First-principles data

[r²SCAN] In3Au2Ca2 in C2/m, monoclinic: theoretical band-gap energy (incl. SOC) = 0.00 eV
[HSE] InPt5Sb in P4/mmm, tetragonal: theoretical band-gap energy (incl. SOC) = 0.00 eV
[r²SCAN] ZrTiTa2 in F-43m: theoretical band-gap energy (incl. SOC) = 0.00 eV
[r²SCAN] InAu6Ca2 in P-3m1, trigonal: theoretical band-gap energy (incl. SOC) = 0.00 eV
[r²SCAN] Pt2W in I4/mmm, tetragonal: theoretical band-gap energy (incl. SOC) = 0.00 eV
[r²SCAN] SrPt2In5 in Immm: theoretical band-gap energy (incl. SOC) = 0.00 eV
[r²SCAN] IrRh2 in P-3m1, trigonal: theoretical band-gap energy (incl. SOC) = 0.00 eV
[r²SCAN] IrNiScSi3 in I4/mmm, tetragonal: theoretical band-gap energy (incl. SOC) = 0.00 eV
[r²SCAN] BiNi2Sr5 in I4/mcm, tetragonal: theoretical band-gap energy (incl. SOC) = 0.00 eV
[r²SCAN] Pt4PdCoFe2 in P4mm, tetragonal: theoretical band-gap energy (incl. SOC) = 0.00 eV
[HSE] Y8CuSc7O16(O2)8 in Cm: theoretical band-gap energy (incl. SOC) = 1.73 eV
[HSE] TiAsTe in Immm, orthorhombic: theoretical band-gap energy (incl. SOC) = 0.00 eV
[HSE] SnNi2Te in P-6m2, hexagonal: theoretical band-gap energy (incl. SOC) = 0.00 eV
[HSE] Sr0.371Ba0.629O2 in I4/mmm, tetragonal, substitutionally disordered alloy: theoretical band-gap energy (incl. SOC) = 4.26 eV, theoretical bowing parameter b of the energy gap = -0.56 eV
[r²SCAN] Nb6RuPt in Pm-3: theoretical band-gap energy (incl. SOC) = 0.00 eV
[r²SCAN] CoPaP in P-3m1, trigonal: theoretical band-gap energy (incl. SOC) = 0.00 eV